First-principles data

According to DFT-r2SCAN, Mg3ZnIn2 (P4/mmm) has a states at the Fermi level per eV per atom of its element (Zn 3d) of 0.005, a states at the Fermi level per eV per atom of its element (In 5s) of 0.094 and a states at the Fermi level per eV per atom of its element (In 5p) of 0.42.